- ReIr$_{3}$ intermetallic [P6$_{3}$/mmc]: mBEEF unit cell volume (8 atoms) 109.3 Å³